Calculated properties

crystal  symmetry  functional  result
Na2HgO2  I4/mmm  DFT (LDA)  volume of the conventional unit cell 144.4 Å³; number of atoms in the cell 10
ZnZr2N  R-3m  PET-OMat-S (machine-learned potential)  volume of the conventional unit cell (hexagonal axes) 195.2 Å³; number of atoms in the cell 12
WMoSSe₃  Pm, monoclinic  MACE-MPA-0+D3(BJ) (machine-learned potential)  volume of the conventional unit cell 240.0 Å³; number of formula units Z 2
Na₃AlF₆ (sodium hexafluoroaluminate)  I4/mmm, tetragonal  DFT (LDA)  volume of the conventional unit cell 269.4 Å³; number of atoms in the cell 20
RuNi₂Si₆  I4/mmm, tetragonal  PET-OMat-S (machine-learned potential)  volume of the conventional unit cell (18 atoms) 250.9 Å³
Cu₂CdSnS₄ (copper cadmium tin sulfide)  C2, monoclinic  rev-vdW-DF2  volume of the conventional unit cell (Z = 4) 577.0 Å³
Zr₆Ge₂Al  P6̄2m, hexagonal  DFT-r2SCAN  volume of the conventional unit cell (Z = 1) 186.2 Å³; volume per atom 20.69 Å³
MgTi(BO₃)₂  R3̄, rhombohedral  DFT-r2SCAN  volume of the conventional unit cell (hexagonal axes, 30 atoms) 272.1 Å³
Cd₂STe  P3m1, trigonal  Stillinger-Weber (force field)  volume of the conventional unit cell 116.5 Å³; number of atoms in the cell 4; volume per atom 29.13 Å³
ZnGaPS  R3m, rhombohedral  DFT (LDA)  volume of the conventional unit cell (hexagonal axes) 232.3 Å³; number of atoms in the cell 12
perovskite dysprosium chromite  -  r2SCAN+rVV10  volume of the conventional unit cell (Z = 4) 215.4 Å³
AuSb₄P₅  P1, triclinic  r2SCAN+rVV10  volume of the conventional unit cell 1979 Å³; number of atoms in the cell 80; volume per atom 24.74 Å³